DFT results

- Sr5IrSnN2 (P4/mmm, #123), 193Ir Mössbauer parameters: r²SCAN+rVV10 isomer shift against Ir metal (Ir) 1.93 mm/s
- TiIrTe4 (P2/m), 193Ir Mössbauer spectrum: r²SCAN+rVV10 isomer shift against Ir metal (Ir) -0.91 mm/s
- IrCu7Zn3 (Cm), 193Ir Mössbauer spectrum: r²SCAN isomer shift against Ir metal (Ir) 0.02 mm/s
- LaIrPdSn2 (P4/nmm), 193Ir Mössbauer spectrum: r²SCAN isomer shift against Ir metal (Ir) -0.77 mm/s
- Ca2CoIr3 (R-3m, #166), 193Ir Mössbauer parameters: r²SCAN isomer shift against Ir metal (Ir) 1.46 mm/s
- K4RhIr3Se8 (R-3m), 193Ir Mössbauer spectrum: r²SCAN isomer shift against Ir metal (Ir) -0.97 mm/s
- SrIrO3 (C2/c, #15), 193Ir Mössbauer parameters: r²SCAN isomer shift against Ir metal (Ir) -1.39 mm/s
- Sc5IrAg4 (P4/mmm, #123), 193Ir Mössbauer parameters: r²SCAN isomer shift against Ir metal (Ir) 1.51 mm/s